Formula	Symmetry	Functional	Cell volume (hexagonal axes) [Å³]	Number of atoms in the cell	Volume per atom [Å³]
In2Sc3N5	R-3m	CHGNet 0.3.0 (machine-learned potential)	362.2	30	12.07